r2SCAN run on F₇YZr in P2₁ finished: largest linear electro-optic coefficient = 0.60 pm/V, max. electro-optic FOM (n³r) = 2.00 pm/V, max. EO figure of merit n³r/ε_r (ε_r parallel to the field) = 0.25 pm/V
r2SCAN with HSE06 band edges run on AgGaS₃Zn in Cm, Mg replacing Ga, under the most favorable growth conditions for the defect (remark: further charges may be stable) finished: energy of formation for net charge -1 with the electron chemical potential at the VBM = 0.94 eV